Task: estimate the r2SCAN result for HfZnAl (space group P63/mmc).
Answer: volume-normalised absorption cross-section of a small spherical particle in water over 400–700 nm 12 μm²/μm³ and volume-normalised absorption cross-section of a small spherical particle in water over 700–1350 nm 5.5 μm²/μm³